Calculated properties

When ScPtCu in P-62m is calculated with r2SCAN, the magnetic moment is 0.00 μB/formula unit.
We ran PBEsol+SOC on trigonal W2Ru7Co in P3m1 and found that its magnetic moment is 0.37 μB/formula unit.
We ran PBE on orthorhombic samarium scandate (SmScO3) in Pnma (remark: 4f moments left out) and found that its magnetic moment is 0.00 μB/formula unit.
When Fe2CoPd in P4/mmm is calculated with vdW-DF-cx (remark: another spin order may be lower), the magnetic moment is 7.69 μB/formula unit.
We ran r2SCAN on orthorhombic LaPb3O in Cmcm and found that its magnetic moment is 0.00 μB/formula unit.
When Ca7SiN6 in Pbcn is calculated with r2SCAN, the magnetic moment is 0.00 μB/formula unit.
We ran PBE on La2Co3 in P-3m1 and found that its magnetic moment is 3.1 μB/formula unit.
When K2CdI2F2 in I4/mmm is calculated with LDA, the magnetic moment is 0.00 μB/formula unit.